| Formula | Symmetry | Method | Static k value |
|---|---|---|---|
| InGeSbO₆ | #102 | r2SCAN | 12.6 |
| CuAsF₇ | #74 | r2SCAN and HSE06 | 4.6 |
| AlLiNa₂P₂ | #64 | r2SCAN | 11.9 |
| Ba3FeNb2O9 | C2/m | r2SCAN+U and HSE06 | 42.6 |
| AlCuSiO₄ | #161 | r2SCAN | 4.0 |
| Pr₃Si₆N₁₁ | #100 | r2SCAN | 12.9 |
| Sn₉TiO₂₀ | #12 | r2SCAN | 14.7 |